{"compound": "TlCdFe2Cl8", "space_group": "P1", "method": "r2SCAN+U+rVV10", "mean atomic volume [Å³/atom]": 27}
{"compound": "La6GeP2Te3", "space_group": "C2/m, no. 12", "method": "r2SCAN+rVV10", "mean atomic volume [Å³/atom]": 31}
{"compound": "GaAgBaGe2", "space_group": "I-4m2, no. 119", "method": "PET-MAD-S 1.6 (machine-learned potential)", "mean atomic volume [Å³/atom]": 23}
{"compound": "MgSr2BaTe4", "space_group": "P2/m, no. 10", "method": "DFT-r2SCAN", "mean atomic volume [Å³/atom]": 37}